r²SCAN predicts that tetragonal La2NiPd4Sb3 (P-4m2, no. 115) has a ρ_calc of 8.67 g/cc. r²SCAN gives orthorhombic Mg2Sr3Zn9 (Immm, no. 71) a Sr-4d N(E_F) per eV per Sr atom of 0.72 and a Zn-3d N(E_F) per eV per Zn atom of 0.005. r²SCAN with HSE06 band edges predicts that As on S's site in CdGaAsS (R3m) (in the growth that favours it most) (remark: further charges may be stable) has a formation energy at the VBM for charge state 0 of 0.96 eV and a formation energy at the VBM for charge state -1 of 1.34 eV. r²SCAN gives tetragonal ErSn2Zn (P4/nmm, no. 129) a DOS(E_F) (with SOC) of 0.39 per eV per atom. r²SCAN gives orthorhombic PZr2 (Pnma, no. 62) an ε_2 at 0.5 eV excluding the intraband (Drude) term of 49, an ε_2 at 0.75 eV excluding the intraband (Drude) term of 42, an ε_2 at 1 eV excluding the intraband (Drude) term of 37, an ε_2 at 1.25 eV excluding the intraband (Drude) term of 29, an ε_2 at 1.5 eV excluding the intraband (Drude) term of 26 and an ε_2 at 2 eV excluding the intraband (Drude) term of 20. r²SCAN gives the (110) surface of tetragonal Al2Se2Te (I4_1md, no. 109) a specific surface energy of 0.42 J m⁻². r²SCAN+U shifted to the HSE06 gap predicts that orthorhombic BaFe2O5Y (Pmma, no. 51) has a calculated absorption threshold measured from the band-gap energy of 0.40 eV, a direct absorption onset at α = 10 μm⁻¹ of 3.25 eV, a direct absorption coefficient at 589 nm of 0.13 per μm and a photovoltaic efficiency limit of a 0.5 μm film from direct optical transitions of 7.9 %. r²SCAN shifted to the HSE06 gap + SOC predicts that rhombohedral Cl3I3KTa (R3m, no. 160) has a calculated absorption threshold measured from the band-gap energy of 0.10 eV, a direct absorption onset at α = 10 μm⁻¹ of 1.99 eV, a direct absorption coefficient at 589 nm of 13 per μm and a photovoltaic efficiency limit of a 0.5 μm film from direct optical transitions of 27.1 %.